Computed values

r2SCAN predicts that the (110) surface of magnesium tungsten oxide (MgW2O6) [P4_2/mnm, no. 136] has a work function Φ of 4.66 eV.

r²SCAN shifted to the HSE06 gap predicts that potassium zirconium fluoride (KZrF5) [P-1, no. 2] has an energy at which direct absorption first reaches 1 per micrometre of 8.15 eV, a calculated onset–gap separation (E_onset − E_gap) of 0.04 eV, an energy at which direct absorption first reaches 10 per micrometre of 8.39 eV, a coefficient of direct absorption for 589 nm light of 0.00 per μm and an ideal solar cell efficiency for a 0.5 μm thick absorber with direct absorption only of 0.0 %.

r2SCAN gives sodium lead vanadium oxide (NaPbVO5) [C2/c, no. 15] a main component V_zz of the EFG tensor at V of -2.16 ×10²¹ V/m², a η of the EFG at V of 0.68, a magnitude of the V quadrupole coupling constant of 2.72 MHz and a highest nuclear quadrupole resonance frequency of vanadium of 0.555 MHz.

BEEF-vdW predicts that CaBaOTe [P6_3mc, no. 186] has a direction-averaged hole mass m_h (harmonic mean) of 0.978 m_0, a Voigt–Reuss–Hill shear modulus of 14.40 GPa, an E_Hill of 37.85 GPa, a stiffness matrix element C11 of 47.72 GPa and a stiffness matrix element C12 of 25.98 GPa.

r2SCAN gives Y4Co2InGe4 [C2/m] a shear modulus of elasticity of 63.7 GPa, a Young modulus of 155 GPa, a Poisson ratio of 0.22, a density ρ of 6.67 g/cc, a hydrostatic bulk modulus of 92.2 GPa and a universal anisotropy of 0.34.

DD-RSH-CAM gives a bromine-for-selenium substitution in copper molybdenum selenide (Cu2MoSe4) [P-42m, no. 111] (remark: further charges may be stable) a trap level E_t − E_v (+/0) of 0.74 eV, a trap depth E_c − E_t (+/0) of 0.88 eV, a trap level E_t − E_v (0/−) of 1.57 eV and a trap depth E_c − E_t (0/−) of 0.04 eV.

r2SCAN gives antiperovskite Co3MgC a cobalt 3d density of states at the Fermi energy per eV per cobalt atom of 0.57 and a carbon 2p density of states at the Fermi energy per eV per carbon atom of 0.090.

r2SCAN gives Mg2CdZn2S5 [Cmc21] an ε_∞ (r2SCAN) of 4.67.

r2SCAN gives Ru2SrSiP(001) [I4mm, no. 107] (outermost layer Sr, subsurface Si) a work function Φ of 2.55 eV.

r2SCAN predicts that BaZn2 intermetallic [Imma, no. 74] has a small-sphere absorption in water over the 400–700 nm range of 17 μm²/μm³ and a small-sphere absorption in water over the 700–1350 nm range of 7.0 μm²/μm³.

PBEsol gives Zn4GaSi [Pmmm] a mean atomic volume of 14.9 Å3/atom.

CCSD(T) embedded in RPA+ predicts that K migration by the interstitial mechanism in GeO2 (α-quartz, charge +1) (remark: this method missed its lab check) has a migration barrier along [0 0 1] of 0.25 eV.